formula  symmetry  case  theory  remark  formation energy with the Fermi level at midgap [eV]
CdInSbTe  R3m  Sb_Te defect, at the allowed chemical potentials that minimize its formation energy  r2SCAN+rVV10 with HSE06 band edges  -  0.25
RbPaS₃  Pm3̄m  Zr_Pa defect, at the allowed chemical potentials that minimize its formation energy  r2SCAN+rVV10 with HSE06 band edges  further charges may be stable  0.14
SrMoO₄  P2₁/c  Hᵢ defect, at the allowed chemical potentials that minimize its formation energy  r2SCAN with HSE06 band edges  -  0.36
AgInTeSe  Cc  Pm_Ag defect, at the allowed chemical potentials that minimize its formation energy  r2SCAN+rVV10 with HSE06 band edges  further charges may be stable  2.15